Formula  Space group  Theory  Result
MgZr3N4  I4/mmm  r²SCAN  phonon contribution to the Helmholtz free energy (T = 50 K) 66 meV atom⁻¹; phonon contribution to the Helmholtz free energy (T = 100 K) 65 meV atom⁻¹; phonon contribution to the Helmholtz free energy (T = 200 K) 58 meV atom⁻¹; phonon contribution to the Helmholtz free energy (T = 298 K) 44 meV atom⁻¹; phonon contribution to the Helmholtz free energy (T = 600 K) -35 meV atom⁻¹; phonon contribution to the Helmholtz free energy (T = 1000 K) -197 meV atom⁻¹
ScRhSi2  Pnma  r²SCAN  phonon contribution to the Helmholtz free energy (T = 50 K) 46 meV atom⁻¹; phonon contribution to the Helmholtz free energy (T = 100 K) 45 meV atom⁻¹; phonon contribution to the Helmholtz free energy (T = 200 K) 34 meV atom⁻¹; phonon contribution to the Helmholtz free energy (T = 298 K) 14 meV atom⁻¹; phonon contribution to the Helmholtz free energy (T = 600 K) -89 meV atom⁻¹; phonon contribution to the Helmholtz free energy (T = 1000 K) -283 meV atom⁻¹
K3Ca2UTe6  C2/m  r2SCAN+rVV10  phonon contribution to the Helmholtz free energy (T = 50 K) 19 meV atom⁻¹; phonon contribution to the Helmholtz free energy (T = 100 K) 12 meV atom⁻¹; phonon contribution to the Helmholtz free energy (T = 200 K) -17 meV atom⁻¹; phonon contribution to the Helmholtz free energy (T = 298 K) -57 meV atom⁻¹; phonon contribution to the Helmholtz free energy (T = 600 K) -225 meV atom⁻¹; phonon contribution to the Helmholtz free energy (T = 1000 K) -507 meV atom⁻¹
full-Heusler Fe2VSi  -  r²SCAN  phonon contribution to the Helmholtz free energy (T = 50 K) 49 meV atom⁻¹; phonon contribution to the Helmholtz free energy (T = 100 K) 48 meV atom⁻¹; phonon contribution to the Helmholtz free energy (T = 200 K) 38 meV atom⁻¹; phonon contribution to the Helmholtz free energy (T = 298 K) 20 meV atom⁻¹; phonon contribution to the Helmholtz free energy (T = 600 K) -76 meV atom⁻¹; phonon contribution to the Helmholtz free energy (T = 1000 K) -262 meV atom⁻¹
NdPt5  P6/mmm  r²SCAN  phonon contribution to the Helmholtz free energy (T = 50 K) 20 meV atom⁻¹; phonon contribution to the Helmholtz free energy (T = 100 K) 13 meV atom⁻¹; phonon contribution to the Helmholtz free energy (T = 200 K) -16 meV atom⁻¹; phonon contribution to the Helmholtz free energy (T = 298 K) -55 meV atom⁻¹; phonon contribution to the Helmholtz free energy (T = 600 K) -222 meV atom⁻¹; phonon contribution to the Helmholtz free energy (T = 1000 K) -502 meV atom⁻¹
rhombohedral chromium(III) selenide  -  r²SCAN  phonon contribution to the Helmholtz free energy (T = 50 K) 33 meV atom⁻¹; phonon contribution to the Helmholtz free energy (T = 100 K) 29 meV atom⁻¹; phonon contribution to the Helmholtz free energy (T = 200 K) 12 meV atom⁻¹; phonon contribution to the Helmholtz free energy (T = 298 K) -16 meV atom⁻¹; phonon contribution to the Helmholtz free energy (T = 600 K) -144 meV atom⁻¹; phonon contribution to the Helmholtz free energy (T = 1000 K) -373 meV atom⁻¹
MgGa2GeN4  I-42m  r²SCAN  phonon contribution to the Helmholtz free energy (T = 50 K) 81 meV atom⁻¹; phonon contribution to the Helmholtz free energy (T = 100 K) 80 meV atom⁻¹; phonon contribution to the Helmholtz free energy (T = 200 K) 74 meV atom⁻¹; phonon contribution to the Helmholtz free energy (T = 298 K) 62 meV atom⁻¹; phonon contribution to the Helmholtz free energy (T = 600 K) -9 meV atom⁻¹; phonon contribution to the Helmholtz free energy (T = 1000 K) -156 meV atom⁻¹
orthorhombic-I ZrO2  Pbca  r²SCAN  phonon contribution to the Helmholtz free energy (T = 50 K) 70 meV atom⁻¹; phonon contribution to the Helmholtz free energy (T = 100 K) 69 meV atom⁻¹; phonon contribution to the Helmholtz free energy (T = 200 K) 62 meV atom⁻¹; phonon contribution to the Helmholtz free energy (T = 298 K) 48 meV atom⁻¹; phonon contribution to the Helmholtz free energy (T = 600 K) -30 meV atom⁻¹; phonon contribution to the Helmholtz free energy (T = 1000 K) -189 meV atom⁻¹
HoCr2Si2  I4/mmm  r²SCAN  phonon contribution to the Helmholtz free energy (T = 50 K) 43 meV atom⁻¹; phonon contribution to the Helmholtz free energy (T = 100 K) 41 meV atom⁻¹; phonon contribution to the Helmholtz free energy (T = 200 K) 27 meV atom⁻¹; phonon contribution to the Helmholtz free energy (T = 298 K) 4 meV atom⁻¹; phonon contribution to the Helmholtz free energy (T = 600 K) -107 meV atom⁻¹; phonon contribution to the Helmholtz free energy (T = 1000 K) -314 meV atom⁻¹
strontium mononitride  C2/m  r²SCAN  phonon contribution to the Helmholtz free energy (T = 50 K) 48 meV atom⁻¹; phonon contribution to the Helmholtz free energy (T = 100 K) 45 meV atom⁻¹; phonon contribution to the Helmholtz free energy (T = 200 K) 29 meV atom⁻¹; phonon contribution to the Helmholtz free energy (T = 600 K) -112 meV atom⁻¹; phonon contribution to the Helmholtz free energy (T = 1000 K) -325 meV atom⁻¹
potassium hypophosphite  C2/c  r²SCAN  phonon contribution to the Helmholtz free energy (T = 50 K) 129 meV atom⁻¹; phonon contribution to the Helmholtz free energy (T = 100 K) 126 meV atom⁻¹; phonon contribution to the Helmholtz free energy (T = 200 K) 113 meV atom⁻¹; phonon contribution to the Helmholtz free energy (T = 298 K) 94 meV atom⁻¹; phonon contribution to the Helmholtz free energy (T = 600 K) 8 meV atom⁻¹; phonon contribution to the Helmholtz free energy (T = 1000 K) -151 meV atom⁻¹
ordered Sr0.5Ca0.5SnO3  Pmc2_1  r²SCAN  phonon contribution to the Helmholtz free energy (T = 50 K) 60 meV atom⁻¹; phonon contribution to the Helmholtz free energy (T = 100 K) 59 meV atom⁻¹; phonon contribution to the Helmholtz free energy (T = 200 K) 49 meV atom⁻¹; phonon contribution to the Helmholtz free energy (T = 298 K) 31 meV atom⁻¹; phonon contribution to the Helmholtz free energy (T = 600 K) -61 meV atom⁻¹; phonon contribution to the Helmholtz free energy (T = 1000 K) -239 meV atom⁻¹